Computed values

## Mo2CrGe (P42/mmc)
DFT-r2SCAN results
mean Bader charge (Mo): 0.14 e
mean Bader charge (Cr): 0.45 e
mean Bader charge (Ge): -0.73 e

## TiSb₂(110) on AlN(101̄0), fit 2
r2SCAN+rVV10 results
remark: this method failed a lab check: work of separation
work of separation: 1.55 J/m²

## CN₃NbW₃ (No. 187)
WC results
theoretical band gap: 0.00 eV

## SmCu2Si2 (I4/mmm)
DFT-r2SCAN results
states at the Fermi level per eV per atom of its element (Sm 5d): 0.39
states at the Fermi level per eV per atom of its element (Cu 3d): 0.085
states at the Fermi level per eV per atom of its element (Si 3p): 0.23

## FSSr (No. 64)
r2SCAN with HSE06 band edges results
p type limit above valence band: -1.03 eV
n type limit below conduction band: 1.64 eV

## haradaite (O₇Si₂SrV)
r2SCAN+U results
mean Bader charge (Sr): 1.69 e
mean Bader charge (V): 2.15 e
mean Bader charge (Si): 3.34 e
mean Bader charge (O): -1.50 e

## GaO₆V₂ (No. 102)
r2SCAN+U results
Neel temperature: 12 K
mean field temperature: 16 K
Curie Weiss temperature: 13 K
magnon bandwidth: 12 meV
fastest magnon speed: 1.6 km/s
slowest magnon speed: 1.1 km/s

## AlRu₅Ta₄ (No. 123)
DFT-r2SCAN results
log moment slope with log volume: -1.06
hydrostatic bulk modulus: 257 GPa

## TaMoCo4 (F-43m)
DFT-r2SCAN results
site moments (Mo): 0.83 μB
site moments (Co): 1.79 μB

## NaNpSSe (No. 160)
r2SCAN+rVV10 shifted to the HSE06 gap results
theoretical onset above band gap: 0.09 eV
onset of direct absorption at 10 per μm: 1.68 eV
efficiency of an ideal solar cell 0.5 μm thick by direct absorption: 28.1 %

## Na2CO3 (P21/m)
DFT (LDA) results
remark: doubtful: it includes the strain energy of another functional's geometry
formation energy: -1.96 eV per atom
observed: Na2CO3 (C2/m): formation enthalpy = -1131 kJ/mol (298 K)

## MgSSc₂ (No. 166)
DFT-r2SCAN results
colour CIELAB (L*): 77
colour CIELAB (a*): -2
colour CIELAB (b*): -2
colour CIELAB (C*): 3